HSE06 predicts that MgHgZnSe3 in No. 44 (on the lattice of MgHgZnS3) has an average nearest-neighbor distance ⟨dNN⟩ of 2.424 Å and a Se-site bond length averaged over the 4 nearest neighbours of 2.456 Å.

r2SCAN predicts that Y5Cu4Al in No. 123 (on the lattice of Sc5Cu4Al) has an average nearest-neighbor distance ⟨dNN⟩ of 2.815 Å and a d_avg (Y site to first-shell neighbours) of 2.914 Å.

r2SCAN predicts that a (001)-oriented arsenopyrite-type FeAsTe surface (11.2 Å film) has an average nearest-neighbor distance ⟨dNN⟩ of 2.359 Å, a height difference between the highest and lowest nuclei in the film of 9.821 Å and a shortest interatomic distance of 2.230 Å.

HSE06 gives a (110)-oriented zirconia surface in No. 29 (10.9 Å film) an average nearest-neighbor distance ⟨dNN⟩ of 2.043 Å, a height difference between the highest and lowest nuclei in the film of 9.431 Å and a shortest interatomic distance of 1.949 Å.

r2SCAN gives Pt3Pb in No. 221 (on the lattice of Pt3Al) an average nearest-neighbor distance ⟨dNN⟩ of 2.750 Å and a Pb-site bond length averaged over the 12 nearest neighbours of 2.750 Å.

PBEsol predicts that a (111)-oriented film of Fr2WBr6 (about 12 Å thick (on the ordered crystal's own axes), with Cl for the outermost Br) has an average nearest-neighbor distance ⟨dNN⟩ of 2.709 Å, a thickness between the outermost atoms of 8.896 Å and a first-neighbor distance from a substitutional site to the film's host atoms of 2.367 Å.

PBEsol gives a (100)-oriented film of Ca3Mg2Al7 (about 14 Å thick (on the ordered crystal's own axes), with Cd for the outermost Al) an average nearest-neighbor distance ⟨dNN⟩ of 2.877 Å.

r2SCAN gives a (101)-oriented RhPt2Zn3 surface in No. 123 (11.4 Å film) an average nearest-neighbor distance ⟨dNN⟩ of 2.552 Å, a height difference between the highest and lowest nuclei in the film of 10.38 Å and a shortest interatomic distance of 2.469 Å.

r2SCAN predicts that RbNaIn2Br4 in P2/m (on the lattice of KNaIn2Br4) has an average nearest-neighbor distance ⟨dNN⟩ of 3.158 Å and a Rb-site bond length averaged over the 6 nearest neighbours of 3.277 Å.

r2SCAN gives Mg2AlSi2 in No. 71 (+1.6% uniaxial strain along [010], other dimensions held) an average nearest-neighbor distance ⟨dNN⟩ of 2.595 Å, a smallest first-neighbour distance of aluminum of 2.572 Å and a distance from aluminum to the furthest atom in its first coordination sphere of 2.572 Å.

PBEsol predicts that HfAl2 in P6/mmm (on the lattice of YAl2) has an average nearest-neighbor distance ⟨dNN⟩ of 2.784 Å and a Hf-site bond length averaged over the 14 nearest neighbours of 3.184 Å.

HSE06 predicts that a (11-20)-oriented MoZnInF6 surface in No. 149 (5.5 Å film) has an average nearest-neighbor distance ⟨dNN⟩ of 1.997 Å, a height difference between the highest and lowest nuclei in the film of 4.889 Å and a shortest interatomic distance of 1.871 Å.

HSE06 gives a (100)-oriented perovskite InCrO3 surface (10.7 Å film) (remark: not the ground state) an average nearest-neighbor distance ⟨dNN⟩ of 1.974 Å, a height difference between the highest and lowest nuclei in the film of 9.712 Å and a shortest interatomic distance of 1.857 Å.

r2SCAN+D3(BJ) gives 1T-niobium disulfide in No. 164 (+2% uniaxial strain along [11-20], other dimensions held) an average nearest-neighbor distance ⟨dNN⟩ of 2.472 Å, a smallest first-neighbour distance of sulfur of 2.472 Å and a distance from sulfur to the furthest atom in its first coordination sphere of 2.481 Å.

r2SCAN gives HfAu in P4/nmm (remark: doubtful) an average nearest-neighbor distance ⟨dNN⟩ of 2.846 Å.

r2SCAN predicts that a (11-20)-oriented 4H-silver surface (5.7 Å film) has an average nearest-neighbor distance ⟨dNN⟩ of 2.814 Å, a height difference between the highest and lowest nuclei in the film of 4.115 Å and a shortest interatomic distance of 2.806 Å.